First-principles data

Within MACE-MPA-0+D3(BJ) (machine-learned potential), MgIn₆HfO₁₂ (space group No. 5) is found to have a unit cell volume of 604.1 Å³, a number of formula units Z of 2 and a volume per atom of 15.10 Å³.
GeSi3 (space group Pm) was studied in rev-vdW-DF2, where its unit cell volume (12 atoms) equals 253.0 Å³ and its volume per atom equals 21.08 Å³.
Within r²SCAN+U, Sr₂YMn₂FeO₉ (space group No. 14) is found to have a cell volume of 669.0 Å³, a number of atoms in the cell of 60 and a volume per atom of 11.15 Å³.
Within MACE-MPA-0 (machine-learned potential), CdInAlO₄ (space group No. 74) is found to have a unit cell volume of 351.0 Å³, a number of atoms in the cell of 28 and a volume per atom of 12.53 Å³.
Within rVV10, IrSi₄O₁₀ (space group No. 130) is found to have a unit cell volume of 839.0 Å³ and a number of atoms in the cell of 60.
HfSn₃O₈ (space group No. 121) was studied in SevenNet-l3i5 (machine-learned potential), where its unit-cell volume (24 atoms) equals 283.4 Å³.
Within r²SCAN+rVV10, FeCoRhSbAs₄ (space group No. 9) is found to have a unit cell volume of 2683 Å³ and a number of atoms in the cell of 160.
Within r²SCAN+D3(BJ), SrBiS2F (space group P4/nmm) is found to have a volume of the conventional unit cell (Z = 2) of 225.8 Å³.
Within DFT-PBEsol, α-NaN₃ is found to have a unit cell volume of 116.5 Å³, a number of formula units Z of 2 and a volume per atom of 14.56 Å³.
Ti₂C (space group No. 164) was studied in GFN1-xTB (tight binding), where its cell volume (3 atoms) equals 38.08 Å³.
Within PET-OMat-S (machine-learned potential), ZrTaC₂ (space group No. 166) is found to have a unit cell volume (hexagonal axes) of 144.5 Å³, a number of atoms in the cell of 12 and a volume per atom of 12.04 Å³.
AlSb (space group F-43m) was studied in PET-MAD-S 1.6 (machine-learned potential), where its volume of the conventional unit cell (8 atoms) equals 236.5 Å³.
ScCoBC (space group No. 26) was studied in DFT-PBEsol, where its volume of the unit cell (Z = 6) equals 257.7 Å³ and its volume per atom equals 10.74 Å³.
Co₂IrAl₄ (space group No. 166) was studied in DFT-PBEsol, where its unit cell volume (hexagonal axes, Z = 3) equals 279.7 Å³.
CaZnVF₆ (space group No. 163) was studied in r²SCAN+U, where its volume of the unit cell (18 atoms) equals 238.5 Å³.
Within r²SCAN+SOC, In₄PbS₃ (space group No. 139) is found to have a cell volume V (Z = 2) of 385.8 Å³.
wurtzite ZnO was studied in PW91, where its unit cell volume (4 atoms) equals 48.91 Å³.
Within MACE-MPA-0 (machine-learned potential), CdGeAs₄O₂ (space group No. 187) (remark: doubtful: it relaxed to a cell whose proportions differ from the given one's by over 8%) is found to have a volume of the unit cell (Z = 1) of 153.8 Å³.
MgScIrSn (space group No. 216) was studied in WC, where its unit-cell volume (16 atoms) equals 279.4 Å³.
Within DFT (LDA), GaAl5SbAs5 (space group P3m1) is found to have a unit cell volume (12 atoms) of 283.0 Å³.
BeAg₂PbO₄ (space group No. 82) was studied in MACE-MPA-0 (machine-learned potential), where its unit cell volume (Z = 2) equals 225.7 Å³.
Y2Ni2Ga (space group Cmmm) was studied in DFT-r2SCAN, where its volume of the unit cell (Z = 2) equals 189.3 Å³ and its volume per atom equals 18.93 Å³.
MoNiAg₂Al₆ (space group No. 38) was studied in EAM (force field) (remark: doubtful: it relaxed to a cell whose proportions differ from the given one's by over 8%), where its unit cell volume (20 atoms) equals 336.9 Å³.
Within DFT (LDA), cubic perovskite CsCdF3 (space group Pm-3m) is found to have a conventional cell volume (Z = 1) of 83.88 Å³.